Formula & Symmetry & Theory & Result \\
\hline
IrSrBa₂O₆ & Fm3̄m & r2SCAN & cell volume 634.2 Å³; number of formula units Z 4; volume per atom 15.86 Å³ \\
scandium sesquiselenide (Sc₂Se₃) & Fddd & MACE-MPA-0 (machine-learned potential) & unit cell volume (Z = 16) 1965 Å³; volume per atom 24.56 Å³ \\
Si₂Se & Cmcm & r2SCAN+rVV10 & volume of the unit cell (12 atoms) 274.1 Å³ \\
Hg2TiMnO6 & P4/mmm & SevenNet-l3i5 (machine-learned potential) & unit-cell volume 117.6 Å³; number of formula units Z 1 \\
CrNb₂Ta₃C₆ & P3m1 & PET-OMat-S (machine-learned potential) & cell volume (Z = 1) 130.9 Å³ \\
Cd₃PAs & Pmm2 & PET-OMAD-S (machine-learned potential) & unit cell volume 120.7 Å³; number of atoms in the cell 5 \\
HgY & R3̄m & WC & cell volume (hexagonal axes) 161.6 Å³; number of formula units Z 3 \\
caesium hexafluorohafnate (Cs₂HfF₆) & P3̄m1 & r2SCAN & volume of the unit cell 175.9 Å³; number of atoms in the cell 9 \\
Nb₂TiHfSi₄ & Pmmm & r2SCAN & unit-cell volume (8 atoms) 126.7 Å³; volume per atom 15.84 Å³ \\
ordered Cs₀.₂Na₀.₈Cl & Immm & PBEsol & unit cell volume (20 atoms) 528.4 Å³ \\
Cd₂Li₂TlRbTe₄ & C222 & MACE-MPA-0 (machine-learned potential) & cell volume (Z = 2) 667.3 Å³ \\
W₃O₈ & Cmmm & PBE & volume of the conventional unit cell (22 atoms) 256.7 Å³ \\
Zn₄Mg₃S₃Se₄ & Imm2 & PBEsol & cell volume 629.1 Å³; number of formula units Z 2; volume per atom 22.47 Å³ \\
SnZrMg₄Si₂N₈ & P1 & PBE & conventional cell volume (Z = 1) 198.6 Å³ \\
LiAlTe2 & P-3m1 & PET-OMAD-S (machine-learned potential) & unit cell volume 93.95 Å³; number of atoms in the cell 4 \\
W₄S₇Se & P3m1 & PET-MAD-S 1.6+D3(BJ) (machine-learned potential) & cell volume 219.2 Å³; number of formula units Z 1 \\
Ga₂Ta₃ & P4/mbm & PBEsol & unit-cell volume 162.1 Å³; number of atoms in the cell 10; volume per atom 16.21 Å³ \\
AuAl & P21/m & LDA & volume of the unit cell 132.5 Å³; number of formula units Z 4 \\
defect chalcopyrite cadmium selenogallate & - & PBEsol & volume of the conventional unit cell (14 atoms) 353.8 Å³ \\
CuPdLi₂ & P6̄m2 & r2SCAN & conventional cell volume 53.40 Å³; number of atoms in the cell 4; volume per atom 13.35 Å³ \\
PdCaSi₃ & I4mm & r2SCAN & volume of the unit cell (Z = 2) 175.9 Å³ \\
RePd2 & Cmcm & r2SCAN & unit cell volume (Z = 4) 175.1 Å³ \\
RbCs₃Cl₄ & Pm3̄m & LDA & unit cell volume 294.7 Å³; number of formula units Z 1; volume per atom 36.84 Å³ \\
Ag₄Cl₂IBr & C2 & r2SCAN & volume of the unit cell 474.3 Å³; number of formula units Z 2 \\